rev-vdW-DF2 run on hexagonal TiMoS4 (space group P-6m2) finished: volume of the conventional unit cell (6 atoms) = 109.9 Å³
r2SCAN+U run on KCoFeO4 (space group P1) finished: volume of the conventional unit cell (14 atoms) = 200.6 Å³
PBE+U run on monoclinic Mn2NiP2O8 (space group P21/c) finished: volume of the conventional unit cell (Z = 2) = 316.9 Å³
PET-MAD-S 1.6 (machine-learned potential) run on orthorhombic Pb3SSe2 (space group Immm) finished: volume of the conventional unit cell = 343.5 Å³, number of formula units Z = 2
PET-OMAD-S (machine-learned potential) run on CuBS2 (space group I-42d) finished: volume of the conventional unit cell = 220.0 Å³, number of formula units Z = 4
PBE+U run on LiCaFe2F7 (space group Imma) finished: volume of the conventional unit cell (Z = 4) = 571.6 Å³, volume per atom = 12.99 Å³
HSE06 hybrid DFT run on rhombohedral SrBaSSe (space group R3m) finished: volume of the conventional unit cell (hexagonal axes) = 381.7 Å³, number of formula units Z = 3
DFT-LDA run on hexagonal KBeSb (space group P-6m2) finished: volume of the conventional unit cell (Z = 1) = 77.25 Å³, volume per atom = 25.75 Å³
r2SCAN+D3(BJ) run on orthorhombic SnSSe (space group Pmc21) finished: volume of the conventional unit cell (Z = 4) = 296.2 Å³
r2SCAN meta-GGA run on trigonal Hf2Ni3AuAl2 (space group P3m1) finished: volume of the conventional unit cell (8 atoms) = 121.4 Å³
PET-MAD-S 1.6 (machine-learned potential) run on trigonal Au3InGe4 (space group P-3m1) finished: volume of the conventional unit cell = 332.2 Å³, number of formula units Z = 2
MACE-MPA-0 (machine-learned potential) run on tetragonal Cu2GaBSe4 (space group I-4) finished: volume of the conventional unit cell = 321.3 Å³, number of atoms in the cell = 16
r2SCAN meta-GGA run on trigonal Ba3SrNb2O9 (space group P-3m1) finished: volume of the conventional unit cell (15 atoms) = 235.4 Å³
r2SCAN+D3(BJ) run on HfTi2Cu3 (space group P-3m1) finished: volume of the conventional unit cell = 89.52 Å³, number of formula units Z = 1
r2SCAN meta-GGA run on RaHgPb (space group P63mc) finished: volume of the conventional unit cell (6 atoms) = 227.0 Å³
PET-OMat-S (machine-learned potential) run on tetragonal AlPtNiZn (space group I-4m2) finished: volume of the conventional unit cell (Z = 2) = 107.1 Å³
r2SCAN+rVV10 run on orthorhombic CsCoPdF5 (space group Imma) finished: volume of the conventional unit cell = 506.6 Å³, number of atoms in the cell = 32
rev-vdW-DF2 run on 2H-NbSe2 (space group P63/mmc) finished: volume of the conventional unit cell (Z = 2) = 133.4 Å³, volume per atom = 22.24 Å³
GAM run on GaAl4N5 (space group Immm) finished: volume of the conventional unit cell = 173.8 Å³, number of atoms in the cell = 20, volume per atom = 8.691 Å³
DFT (PBEsol) run on hexagonal Pd4GeHf (space group P-6m2) finished: volume of the conventional unit cell (6 atoms) = 93.95 Å³
r2SCAN meta-GGA run on hexagonal Zn3Se2Te (space group P63mc) finished: volume of the conventional unit cell (12 atoms) = 295.8 Å³
r2SCAN meta-GGA run on trigonal RhAl5 (space group P-3m1) finished: volume of the conventional unit cell (Z = 1) = 92.69 Å³, volume per atom = 15.45 Å³
PET-OMAD-S (machine-learned potential) run on trigonal B6N3SbP2 (space group P31m) finished: volume of the conventional unit cell = 114.7 Å³, number of atoms in the cell = 12
DFT (PBE) run on tetragonal NdMn2AlSn (space group P4/nmm) finished: volume of the conventional unit cell = 213.1 Å³, number of atoms in the cell = 10, volume per atom = 21.31 Å³
r2SCANh run on triclinic Ag16Zn8ZrSi7O32 (space group P1) finished: volume of the conventional unit cell = 842.9 Å³, number of formula units Z = 1, volume per atom = 13.17 Å³
r2SCAN meta-GGA run on ZnMnVN3 (space group C2221) finished: volume of the conventional unit cell = 276.0 Å³, number of atoms in the cell = 24
r2SCAN meta-GGA run on rhombohedral CdHg3Zn3S7 (space group R3m) finished: volume of the conventional unit cell (hexagonal axes, 42 atoms) = 969.0 Å³, volume per atom = 23.07 Å³
r2SCAN meta-GGA run on Sr2VO4F (space group P21/c) finished: volume of the conventional unit cell = 490.6 Å³, number of formula units Z = 4, volume per atom = 15.33 Å³
DFT (PBEsol) run on rhombohedral PbCdS2 (space group R-3m) finished: volume of the conventional unit cell (hexagonal axes, Z = 3) = 270.3 Å³
DFT (PBEsol) run on tetragonal PuIn (space group P4/mmm) finished: volume of the conventional unit cell (2 atoms) = 47.70 Å³
r2SCAN meta-GGA run on rhombohedral Rb2HfW3O12 (space group R-3m) finished: volume of the conventional unit cell (hexagonal axes) = 841.3 Å³, number of formula units Z = 3
r2SCAN+rVV10 run on tetragonal CaBeI4 (space group I41/a) finished: volume of the conventional unit cell = 798.5 Å³, number of formula units Z = 4, volume per atom = 33.27 Å³